First-principles data

According to DFT (PBEsol), triclinic LiCl2 [P-1, No. 2] has a volume of the conventional unit cell of 135.6 Å³ and a number of atoms in the cell of 6.
According to HSE06 hybrid DFT, Ba9SrTi10O30 [P4] has a unit cell volume of 640.0 Å³, a number of atoms in the cell of 50 and a volume per atom of 12.80 Å³.
At the HSE06 hybrid DFT level, monoclinic Os2La5O12 [C2/m, No. 12] shows a unit cell volume (Z = 2) of 571.1 Å³ and a volume per atom of 15.03 Å³.
According to Stillinger-Weber (force field), orthorhombic Hg2ZnCdSTe3 [Amm2, No. 38] has a volume of the conventional unit cell of 480.4 Å³ and a number of formula units Z of 2.
At the r2SCAN meta-GGA level, hexagonal AgCuSr2P2 [P-6m2, No. 187] shows a cell volume V of 132.7 Å³, a number of formula units Z of 1 and a volume per atom of 22.12 Å³.
At the r2SCAN+rVV10 level, rhombohedral AlCoO3 [R-3, No. 148] shows a unit cell volume (hexagonal axes) of 254.0 Å³ and a number of formula units Z of 6.
At the optB86b-vdW level, monoclinic SnHgF8 [C2/m, No. 12] shows a cell volume V of 339.6 Å³ and a number of formula units Z of 2.
At the HSE06 hybrid DFT level, IrNiCu2 [C2/m] shows a unit-cell volume of 97.13 Å³ and a number of atoms in the cell of 8.
According to HSE06 hybrid DFT, monoclinic WTa5 [C2/m, No. 12] has a unit cell volume of 212.3 Å³ and a number of formula units Z of 2.
At the DFT-LDA level, orthorhombic IrVSi2 [Pmc21, No. 26] shows a conventional cell volume of 104.2 Å³ and a number of formula units Z of 2.
According to DFT (PBEsol), AlIn2GaO6 [R3] has a volume of the unit cell (hexagonal axes) of 326.7 Å³ and a number of atoms in the cell of 30.
At the r2SCAN meta-GGA level, orthorhombic Ba4CaCu2O9C [Amm2, No. 38] shows a conventional cell volume (Z = 2) of 544.0 Å³.
At the PET-OMat-S (machine-learned potential) level, Mn2IrSn [F-43m] (remark: not the ground state) shows a cell volume V (16 atoms) of 252.6 Å³.
According to r2SCAN meta-GGA, hexagonal RhMg2Si [P63/mmc, No. 194] has a unit cell volume of 133.4 Å³ and a number of formula units Z of 2.
At the PET-OMat-S+D3(BJ) (machine-learned potential) level, monoclinic NbLaO4 shows a volume of the conventional unit cell of 336.7 Å³ and a number of atoms in the cell of 24.
At the r2SCAN meta-GGA level, ZnAs4 [P21/c] shows a cell volume of 219.9 Å³ and a number of formula units Z of 2.
At the HSE06 hybrid DFT level, tetragonal AuNiY2C [P4/mmm, No. 123] shows a unit cell volume (5 atoms) of 91.06 Å³.
At the r2SCAN+U+rVV10 level, monoclinic ZrFeF7 [C2/c, No. 15] shows a cell volume of 451.1 Å³ and a number of formula units Z of 4.
At the rev-vdW-DF2 level, BiSe2 [C2/m] shows a cell volume of 665.7 Å³ and a number of atoms in the cell of 24.
According to r2SCAN meta-GGA, tetragonal Fe2YB2 [I4/mmm, No. 139] has a volume of the unit cell (Z = 2) of 119.0 Å³.
At the PET-OMat-S (machine-learned potential) level, trigonal Sc2KCl6 [P-31m, No. 162] shows a cell volume of 267.9 Å³ and a number of atoms in the cell of 9.
According to HSE06+D3(BJ), C6H4N2Se [P21/c] has a volume of the conventional unit cell of 617.9 Å³ and a number of atoms in the cell of 52.
At the r2SCAN meta-GGA level, orthorhombic PtCoW2 [Pmm2, No. 25] shows a cell volume of 56.85 Å³, a number of formula units Z of 1 and a volume per atom of 14.21 Å³.
At the OFR2 level, hexagonal InNi2Y [P63/mmc, No. 194] shows a unit-cell volume (8 atoms) of 137.9 Å³.
According to DFT (PBE), hcp Hf has a conventional cell volume of 44.88 Å³ and a number of atoms in the cell of 2.
At the r2SCAN meta-GGA level, MnIr6Al5 [Cmmm] shows a unit cell volume of 324.5 Å³ and a number of atoms in the cell of 24.
According to r2SCAN meta-GGA, HgBe2Te3 [Fdd2] has a unit-cell volume (96 atoms) of 2521 Å³ and a volume per atom of 26.26 Å³.
At the HSE06 hybrid DFT level, beta-AlGaO3 shows a unit cell volume of 196.8 Å³ and a number of atoms in the cell of 20.
According to AM05, orthorhombic HfNa2Cs2Se4 [C222, No. 21] has a volume of the unit cell (18 atoms) of 684.6 Å³.
At the DFT (PBEsol) level, triclinic CoLa3C4 [P-1, No. 2] shows a cell volume of 131.3 Å³, a number of formula units Z of 1 and a volume per atom of 16.41 Å³.
At the r2SCAN meta-GGA level, monoclinic Ni5Co2Si14 [C2/m, No. 12] shows a unit cell volume of 534.2 Å³, a number of atoms in the cell of 42 and a volume per atom of 12.72 Å³.
According to r2SCAN meta-GGA, AgSn [P63/mmc] has a volume of the conventional unit cell (Z = 2) of 92.48 Å³.